{"compound": "CaRh₃Sn₂", "space_group": "#191", "method": "LDA", "cell volume V [Å³]": 113.0, "number of atoms in the cell": 6}
{"compound": "Ca₂PdP", "space_group": "#11", "method": "r²SCAN", "cell volume V [Å³]": 183.4, "number of atoms in the cell": 8}
{"compound": "Zr₃MoRu₂", "space_group": "#123", "method": "r²SCAN", "cell volume V (Z = 1) [Å³]": 106.3}
{"compound": "PrLuSe₃", "space_group": "#63", "method": "SCAN", "cell volume V [Å³]": 523.2, "number of atoms in the cell": 20}